compound & theory & remark & amorphous limit of thermal conductivity (Cahill–Pohl) at room temperature [W/(m K)] & high-temperature limit of the Cahill-Pohl minimum thermal conductivity [W/(m K)] & compressional wave velocity [km s⁻¹] & S-wave velocity [km s⁻¹] \\
\hline
In$_{18.9}$Ga$_{11.5}$Zn$_{8.2}$Zr$_{2.5}$O$_{58.8}$ glass & r2SCAN+rVV10 & a learned potential made the glass & 0.92 & 1.0 & 5.06 & 2.54 \\
In$_{18.3}$Sn$_{9.5}$Ga$_{6.9}$Al$_{3.4}$O$_{61.9}$ glass & r2SCAN+rVV10 & a learned potential made the glass & 0.93 & 1.0 & 5.01 & 2.56 \\
Si$_{30.9}$Al$_{9.7}$O$_{25.5}$N$_{33.9}$ glass & r2SCAN+rVV10 & a learned potential made the glass & 1.5 & 2.1 & 8.77 & 5.04 \\
Al$_{28.6}$Si$_{6.9}$Y$_{3.1}$O$_{61.4}$ glass & r2SCAN+rVV10 & a learned potential made the glass & 1.3 & 1.7 & 7.38 & 4.00 \\
ZTO glass (Zn:Sn = 58:42) & r2SCAN+rVV10 & a learned potential made the glass & 0.99 & 1.1 & 5.34 & 2.68 \\
Zr$_{16.9}$Al$_{10.9}$Hf$_{7.4}$O$_{64.9}$ glass & r2SCAN+rVV10 & a learned potential made the glass & 1.1 & 1.3 & 5.89 & 3.09 \\
germanium-arsenic-tellurium glass (11 at.% Ge, 30 at.% As and 59 at.% Te) & r2SCAN+rVV10 & a learned potential made the glass; its conductivities tend to be high & 0.24 & 0.24 & 2.18 & 1.17 \\
Si$_{0.877}$C$_{0.123}$:H glass (35 at.% H, 2.213 g/cc) & r2SCAN+rVV10 & a learned potential made the glass; the alloy has partly unmixed & 1.2 & 1.6 & 7.40 & 4.03 \\
Ti$_{21.3}$Bi$_{5.8}$Te$_{7.2}$O$_{65.7}$ glass & r2SCAN+rVV10 & a learned potential made the glass & 0.82 & 0.89 & 4.31 & 2.33 \\